DFT results

Kwant, on bands from HSE06 with spin-orbit coupling predicts that inverse spinel zinc orthostannate (Imma, #74) (plane: (1 0 0), donors: 5, acceptors: 5, bias: 0.3, permittivity: 2.8) (remark: with a chosen permittivity of 2.8) has a tunnelling current at a reverse bias of 0.3 V of -0.4 log₁₀ of A/cm², a zero-bias specific tunnel resistance of 2.4 log₁₀ of Ω cm² and a forward peak current density of the tunnel junction of -4.5 log₁₀ of A/cm².